Simulation summary

CuBSe2(103) (I-42d)/RuP2(001) (Pnnm); r2SCAN+rVV10; W_sep: 1.39 J m⁻²; shortest distance across the interface: 2.19 Å; interfacial dipole: -0.28 eV
P63mc CdSe(0001)A on R-3 MnTiO3(0001); r2SCAN+rVV10; W_sep: 0.79 J m⁻²; shortest distance across the interface: 2.40 Å; interfacial dipole: 1.32 eV
HfS2(0001) (P-3m1)/CuI(110) (F-43m); r2SCAN+rVV10; W_sep: 0.188 J m⁻²; shortest distance across the interface: 2.20 Å; interfacial dipole: 0.473 eV
P4/nmm AgLaOS(102) on P4/nmm PrSF(001); r2SCAN+rVV10; W_sep: 1.25 J m⁻²; shortest distance across the interface: 2.36 Å; interfacial dipole: -0.845 eV
R-3m Bi2GeTe4(0001) on P42/mnm GeO2(100); r2SCAN+rVV10; W_sep: 0.237 J m⁻²; shortest distance across the interface: 3.16 Å; interfacial dipole: -0.668 eV
Li(110)/C-terminated W2C(110) (ζ-Fe2N type) interface; r2SCAN+rVV10; W_sep: 2.55 J m⁻²; metal–substrate work of adhesion W_a (not exceeding 2σ_metal): 1.10 J m⁻²; θ_c: 0 °; film–substrate separation: 1.46 Å
KLaTe2(10-14) (R-3m)/SnO2(100) (P4_2/mnm); r2SCAN+rVV10; W_sep: 1.02 J m⁻²; shortest distance across the interface: 2.35 Å; interfacial dipole: -1.38 eV
K2SiF6(111) (Fm-3m)/SnO2(101) (P4_2/mnm); r2SCAN+rVV10; W_sep: 0.368 J m⁻²; shortest distance across the interface: 2.80 Å; interfacial dipole: -0.404 eV
Sn(100)/Mo5Si3(101) (W5Si3 type) interface; r2SCAN+rVV10; W_sep: 2.19 J m⁻²; metal–substrate work of adhesion W_a (not exceeding 2σ_metal): 1.19 J m⁻²; θ_c: 0 °; film–substrate separation: 1.92 Å
FeNi(001) (P4/mmm)/Ba2ZnN2(001) (I4/mmm); r2SCAN+rVV10 (remark: this method failed a lab check: work of separation); W_sep: 0.98 J m⁻²
TiW(110) (Fd-3m) [bcc (110)]/SrTiO3(110) (Pm-3m); r2SCAN+rVV10 (remark: this method failed a lab check: work of separation); W_sep: 2.40 J m⁻²
TiO2(101) (I4_1/amd)/ZrSe2(0001) (P-3m1); r2SCAN+rVV10; W_sep: 0.282 J m⁻²; shortest distance across the interface: 2.86 Å; interfacial dipole: 0.101 eV
ErMg(110) (Pm-3m)/Sr2GeSe4(100) (Ama2); r2SCAN+rVV10 (remark: this method failed a lab check: work of separation); W_sep: 2.02 J m⁻²
Sr3GaN3(0001) (P6_3/m)/Bi2GeTe4(0001) (R-3m); r2SCAN+rVV10; W_sep: 0.54 J m⁻²; shortest distance across the interface: 2.97 Å
I4/mcm Co2B(101) on R-3m Bi(01-12); r2SCAN+rVV10; W_sep: 1.92 J m⁻²; shortest distance across the interface: 2.56 Å; contact potential V_c: 0.53 eV
InGaO3(0001) (P6_3/mmc)/WSe2(0001) (P6_3/mmc); r2SCAN+rVV10; W_sep: 0.293 J m⁻²; shortest distance across the interface: 3.21 Å; interfacial dipole: -0.734 eV